Compound & Space group & System & Functional & Result \\
\hline
PbSiGe$_{2}$ & Amm2 & -1.6% uniaxial strain along [100] & r2SCAN meta-GGA & maximum first-shell bond length around silicon 2.694 Å; avg. transverse strain ε$_{T}$ 0.342 % \\
NaLiZn2H6 & C2/c & - & r2SCAN meta-GGA & b-axis hole effective mass 1.1 m0; m*$_{h}$ (13° off [10$\bar{1}$]) 1.8 m0; m*$_{h}$ (22° off [101]) 2.8 m0 \\